Within r2SCAN, YSc4Ga5 (space group P4/mmm) is found to have a colour parameter L* of 81, a CIE a* of 1, a CIELAB yellow-blue coordinate b* of 0.00 and a metric chroma C*ab of 1.
SrCu4Sb2 (space group R-3m) was studied in r2SCAN, where its colour parameter L* equals 74, its CIE a* equals -1, its CIELAB yellow-blue coordinate b* equals 1 and its metric chroma C*ab equals 2.
Within r2SCAN, CaAg10In2 (space group Fmmm) is found to have a colour parameter L* of 92, a CIE a* of -1, a CIELAB yellow-blue coordinate b* of 4 and a metric chroma C*ab of 4.
Cu3TiTe4 (space group P-43m) was studied in r2SCAN+rVV10, where its colour parameter L* equals 70, its CIE a* equals -4, its CIELAB yellow-blue coordinate b* equals 9 and its metric chroma C*ab equals 10.
Within r2SCAN, Ba2Mg3InGe4 (space group P-4m2) is found to have a colour parameter L* of 74, a CIE a* of -1, a CIELAB yellow-blue coordinate b* of -8 and a metric chroma C*ab of 9.
Within r2SCAN, LaSbO (space group I4/mmm) is found to have a colour parameter L* of 75, a CIE a* of 12, a CIELAB yellow-blue coordinate b* of 9 and a metric chroma C*ab of 15.
Within r2SCAN, Ta4Ni2N (space group Fd-3m) is found to have a colour parameter L* of 77, a CIE a* of 2, a CIELAB yellow-blue coordinate b* of 2 and a metric chroma C*ab of 3.
NbNiB2 (space group Pnma) was studied in r2SCAN, where its colour parameter L* equals 78, its CIE a* equals 0.00, its CIELAB yellow-blue coordinate b* equals 7 and its metric chroma C*ab equals 7.
Within r2SCAN, FeBON (space group P4/nmm) is found to have a colour parameter L* of 60, a CIE a* of 6, a CIELAB yellow-blue coordinate b* of 3 and a metric chroma C*ab of 6.
Within r2SCAN, Sc2AgAl3 (space group P-6m2) is found to have a colour parameter L* of 77, a CIE a* of 3, a CIELAB yellow-blue coordinate b* of 13 and a metric chroma C*ab of 13.
Within r2SCAN, MgZn3 (space group P63/mmc) is found to have a colour parameter L* of 93, a CIE a* of 1, a CIELAB yellow-blue coordinate b* of -1 and a metric chroma C*ab of 1.
Within r2SCAN+rVV10, K3In2Bi2 (space group Immm) is found to have a colour parameter L* of 63, a CIE a* of 2, a CIELAB yellow-blue coordinate b* of -7 and a metric chroma C*ab of 8.